DFT results

UO2Br2 in Pnma by r2SCAN → me* 28.00 m₀
CH7P7O4 in Pc, (100) in-plane biaxial strain of +1% by HISS → me* 2.39 m₀
CuMgSe2O8 in P21/c by r2SCAN → me* 8.70 m₀
cesium silver yttrium chloride (CsAgYCl6) in C2 by r2SCAN+rVV10 → me* 22.00 m₀
potassium bismuth scandium selenide (K3BiSc2Se6) in C2/m by r2SCAN+rVV10 → me* 1.70 m₀
tetragonal NbDyO4 by r2SCAN → me* 3.00 m₀